Simulation summary

## NaSbF6 [Fm-3m], at a pressure of 6 GPa
PBEsol results
conduction-band effective mass: 0.84 m₀

## CdZn2Se3 [P3m1], uniaxial [11-20] strain of +1%
GLLB-SC results
conduction-band effective mass: 0.11 m₀

## NaN3 [R-3m], uniaxial [0001] strain of +2%
PBEsol results
conduction-band effective mass: 1.48 m₀

## InBr [Cmcm]
r²SCAN, without spin-orbit coupling results
conduction-band effective mass: 0.23 m₀

## MgCd3Te4 [P-43m]
PBEsol results
conduction-band effective mass: 0.09 m₀

## ZrGeO4 [Pmn21], +3% isotropic strain within the (100) plane
MS2 results
conduction-band effective mass: 0.35 m₀

## rock-salt BaTe [Fm-3m], -0.75% uniaxial strain along [110]
LDA results
remark: doubtful
conduction-band effective mass: 0.29 m₀

## InCl [Fm-3m]
PBE+SOC results
conduction-band effective mass: 0.30 m₀

## zinc-blende AlAs [F-43m], at 2 GPa
LDA results
conduction-band effective mass: 0.31 m₀
observed: AlAs (zincblende, F-43m) at ambient pressure: electron mass 0.35 m_e (X minimum)

## wurtzite AlN [P63mc], +2% biaxial strain in the (0001) plane, other dimensions held
PBEsol results
conduction-band effective mass: 0.28 m₀

## Ca2PF [Pmmn]
r²SCAN results
conduction-band effective mass: 0.39 m₀

## halite (NaCl)
PBE results
conduction-band effective mass: 0.40 m₀

## Zn5S3Se2 [R3m]
PBEsol results
conduction-band effective mass: 0.14 m₀

## K8Te3Se [Pm-3m]
PBEsol results
conduction-band effective mass: 0.30 m₀

## Cs2AgSbCl6 double perovskite [Fm-3m], at a pressure of 6 GPa
r²SCAN results
conduction-band effective mass: 0.36 m₀

## B2NP [P3m1], -1.5% isotropic strain within the (0001) plane
GFN1-xTB (tight binding) results
conduction-band effective mass: 0.98 m₀